Simulation summary

Q: What does r2SCAN+rVV10 give for Np2TlBr6 (C2/m, #12)?
A: The VB effective density of states at 300 K is 1.8e+20 cm^-3 and the splitting between the top valence band and the next same-spin band is 0.96 eV.